Simulation summary

Within r2SCAN meta-GGA, vanadium manganese silicide (V₃Mn₃Si₂) (R32) is found to have a small-sphere absorption in water over the 400–700 nm range of 9.6 μm²/μm³ and a small-sphere absorption in water over the 700–1350 nm range of 3.6 μm²/μm³.
Within r2SCAN meta-GGA, rhodium iridium germanide (RhIr₃Ge₄) (Pm) is found to have a small-sphere absorption in water over the 400–700 nm range of 12 μm²/μm³ and a small-sphere absorption in water over the 700–1350 nm range of 6.6 μm²/μm³.
Within r2SCAN meta-GGA, intermetallic ThCoGa (P-62m) is found to have a small-sphere absorption in water over the 400–700 nm range of 11 μm²/μm³ and a small-sphere absorption in water over the 700–1350 nm range of 4.2 μm²/μm³.
intermetallic Sc₅IrZn₄ (P4/mmm) was studied in r2SCAN meta-GGA, where its small-sphere absorption in water over the 400–700 nm range equals 19 μm²/μm³ and its small-sphere absorption in water over the 700–1350 nm range equals 8.0 μm²/μm³.